DFT results

According to r2SCAN, Sn5S6 (C2/m) has a directional harmonic mean hole mass ⟨1/mh*⟩⁻¹ of 0.417 m_e.